DFT results

Within r²SCAN, Sc5Zr (No. 189) is found to have an energy above hull of 20 meV/atom, a cohesive energy of 4.29 eV/atom, a states at Fermi level of 1.02 per eV per atom, an unenhanced Sommerfeld coefficient of 14.46 mJ/(mol K²) and a density of 3.57 g/cm³.
Zr12ZnAl3 (No. 123) was studied in r²SCAN, where its energy above hull equals 6 meV/atom, its cohesive energy equals 5.30 eV/atom, its states at Fermi level equals 0.80 per eV per atom, its unenhanced Sommerfeld coefficient equals 30.2 mJ/(mol K²) and its density equals 6.18 g/cm³.
V3Cr3As2 (No. 155) was studied in r²SCAN, where its energy above hull equals 130 meV/atom, its cohesive energy equals 4.03 eV/atom, its states at Fermi level equals 0.58 per eV per atom, its unenhanced Sommerfeld coefficient equals 10.88 mJ/(mol K²) and its density equals 7.70 g/cm³.
Within r²SCAN, Ca4ScZn5 (P4/mmm) is found to have an energy above hull of 29 meV/atom, a cohesive energy of 2.23 eV/atom, a states at Fermi level of 0.62 per eV per atom, an unenhanced Sommerfeld coefficient of 14.7 mJ/(mol K²) and a density of 3.84 g/cm³.
La4PdPTe2 (No. 10) was studied in r2SCAN+rVV10, where its energy above hull equals 74 meV/atom, its cohesive energy equals 5.29 eV/atom, its states at Fermi level equals 0.69 per eV per atom, its unenhanced Sommerfeld coefficient equals 13.04 mJ/(mol K²), its density equals 6.41 g/cm³ and its formation energy with spin-orbit coupling equals -1.548 eV/atom.
Within r²SCAN, TiNiZn (Cmcm) is found to have an energy above hull of 0.0 meV/atom, a cohesive energy of 3.99 eV/atom, a states at Fermi level of 0.48 per eV per atom, an unenhanced Sommerfeld coefficient of 3.42 mJ/(mol K²) and a density of 7.12 g/cm³.
Within r²SCAN, ordered Ga0.375Al0.625 (No. 69) is found to have an energy above hull of 76 meV/atom, a cohesive energy of 3.23 eV/atom, a states at Fermi level of 0.39 per eV per atom, an unenhanced Sommerfeld coefficient of 0.91 mJ/(mol K²) and a density of 4.37 g/cm³.
YZr2Pt9 (No. 123) was studied in r²SCAN, where its energy above hull equals 0.0 meV/atom, its cohesive energy equals 6.67 eV/atom, its states at Fermi level equals 0.29 per eV per atom, its unenhanced Sommerfeld coefficient equals 8.3 mJ/(mol K²), its density equals 16.94 g/cm³ and its formation energy with spin-orbit coupling equals -1.077 eV/atom.